First-principles data

| compound | space group | functional | calculated difference between the direct and fundamental G0W0 band gaps without excitonic effects [eV] |
|---|---|---|---|
| GeSeS | I2$_{1}$2$_{1}$2$_{1}$, No. 24 | G0W0 from r²SCAN | 0.14 |